Computed values

PET-OMat-S (machine-learned potential) run on FeCoPtNi (Pm) finished: unit cell volume (Z = 3) = 148.9 Å³
SevenNet-l3i5 (machine-learned potential) run on PbFeC2O6 (R-3m) finished: unit cell volume (hexagonal axes) = 373.2 Å³, number of formula units Z = 3
MACE-MPA-0 (machine-learned potential) run on ErCo4Si (P-6m2) finished: cell volume (Z = 1) = 81.83 Å³
r2SCAN+rVV10 run on CmH2Cl (P-3m1, trigonal) finished: unit cell volume (8 atoms) = 122.7 Å³
SevenNet-l3i5 (machine-learned potential) run on Pt6Zn2Pb3Sb (platinum zinc lead antimonide) (Pm, monoclinic) (remark: doubtful: it relaxed to a cell whose proportions differ from the given one's by over 8%) finished: cell volume = 246.5 Å³, number of atoms in the cell = 12, volume per atom = 20.54 Å³
SevenNet-0 (machine-learned potential) run on LaPdAs (lanthanum palladium arsenide) (Cmcm, orthorhombic) finished: volume of the unit cell (Z = 4) = 272.9 Å³
OFR2 run on Ru-Ag-Zn-Sn compound RuAgZnSn (F-43m, cubic) finished: cell volume = 256.1 Å³, number of atoms in the cell = 16
TPSS run on MgGeN2 (magnesium germanium nitride) (Cm, monoclinic) finished: volume of the conventional unit cell = 190.0 Å³, number of formula units Z = 4
DFT-r2SCAN run on YPt2Si2 (P4/nmm) finished: unit cell volume = 171.5 Å³, number of formula units Z = 2
DFT (LDA) run on Hg4ICl7 (Pm, monoclinic) (remark: doubtful) finished: volume of the conventional unit cell = 309.6 Å³, number of atoms in the cell = 12
DFT-r2SCAN run on IrSbAs (P21/c, monoclinic) finished: cell volume (12 atoms) = 240.0 Å³
DFT-PBE run on BaHgTe (barium mercury telluride) (F-43m, cubic) finished: unit-cell volume (12 atoms) = 521.8 Å³
DFT-PBE run on Li4BN2Cl (P4/mmm, tetragonal) finished: cell volume = 151.4 Å³, number of atoms in the cell = 8, volume per atom = 18.93 Å³
DFT-PBE run on NiS (nickel(II) sulfide) (R-3m, rhombohedral) finished: volume of the unit cell (hexagonal axes, Z = 3) = 79.89 Å³
DFT-PBEsol run on Ni4ZnAl3 (P4/mmm) finished: unit cell volume (8 atoms) = 93.42 Å³
DFT-r2SCAN run on Er3Pd8Sb4 (erbium palladium antimonide) (Fm-3m, cubic) finished: unit cell volume (120 atoms) = 2261 Å³